## Sr3Al3N5 in P-1, temperature: 300
GGA-PBEsol results
largest principal value of the PBEsol BTE lattice thermal conductivity tensor at 300 K: 5.65 W m-1 K-1
average κL at 300 K without isotope scattering (PBEsol, phonon BTE): 4.72 W m-1 K-1
τ_4ph⁻¹/τ_tot⁻¹ of heat-carrying modes (300 K, BTE, PBEsol): 7.0 %
phonon mean free path at 50% cumulative lattice thermal conductivity at 300 K (BTE, PBEsol): 83.2 nm
a-axis lattice thermal conductivity at 300 K (BTE, PBEsol): 4.86 W m-1 K-1
b-axis lattice thermal conductivity κ_lat at 300 K (PBEsol, phonon BTE): 4.49 W m-1 K-1